Computed values

Q: What does r2SCAN+rVV10 give for a trigonal Pd$_3$P$_2$S$_8$(0001) slab in P$\bar{3}$m1, no. 164 (top layer S, then P, from the bulk band edges)?
A: The surface ionization energy is 6.54 eV.